DFT results

| Crystal | Symmetry | Case | Functional | E_f(defect) at EF = (EV + EC)/2 for the most favorable chemical potentials [eV] | Interstitial formation energy at mid-gap (elemental reference) [eV] |
|---|---|---|---|---|---|
| rhombohedral BiLa3O6 | R-3 | chlorine in an interstitial position | the study of a defect (r2SCAN, against HSE06's band edges) | 0.83 | -1.05 |